Computed values

L10 TiRh by DFT-HSE06 -> μ_spin(Ti) 0.47 μB